Calculated properties

ZrTa2Ga2 in P4/mbm by DFT-r2SCAN → plasma frequency ωp 4.34 eV, root-mean-square Fermi velocity 4.86 ×10⁵ m/s, figure of merit ρ0λ 13.1 ×10⁻¹⁶ Ω m², smallest intraband plasma frequency 3.35 eV, plasma frequency along the direction where it is highest 5.84 eV, ρλ product along the best axis 7.47 ×10⁻¹⁶ Ω m²
ZrAuIn in F-43m by DFT-r2SCAN → powder SHG coefficient 360 pm/V, max. d_SHG (all polarizations parallel) 492 pm/V, refractive index n 4.55, Miller's ratio 0.047 pm/V
Cs2NaC6N9 in P63/m, (21-30) surface, ending in 0.5 N (out of 2 N) over C, N (out of CN2), 0.5 N (out of NaN), C, N (out of CN2), Cs, half a plane of N and C, from the bulk band edges by DFT-HSE06 → E_vac − E_CBM 1.29 eV
orthorhombic SrCl2·H2O in Pnma, no. 62 by DFT-r2SCAN → distance to the convex hull 0.0 meV per atom, cohesive energy 3.95 eV atom⁻¹, volumetric mass density 2.92 g/cm3